DFT results

Cu2CdSiSe3S (Cm, No. 8), hole carriers
functional: r2SCAN with spin–orbit coupling
remark: The undoped crystal's own electrons and holes change the coefficient by 10 μV/K or more up to 10¹⁸ per cm³ at 900 K, and the second set's often at heavier doping and lower temperature too. Those values hang on the gap, and on giving electrons and holes the same relaxation time. r2SCAN usually makes a gap too narrow. HSE06 gives these bands a gap of 1.64 eV
peak thermoelectric power factor per relaxation time at 300 K: 21 ×10¹⁰ W/(m K² s)
peak thermoelectric power factor per relaxation time at 600 K: 58 ×10¹⁰ W/(m K² s)
peak thermoelectric power factor per relaxation time at 900 K: 81 ×10¹⁰ W/(m K² s)

Na4Ga2S5 (P2_1/c, No. 14)
functional: r2SCAN
electron effective mass m* along a direction tilted 13° from the reciprocal axis a*: 0.30 m_e
electron m* (∥ b): 0.34 m_e
electron effective mass in a direction tilted 13 degrees from the c axis: 0.35 m_e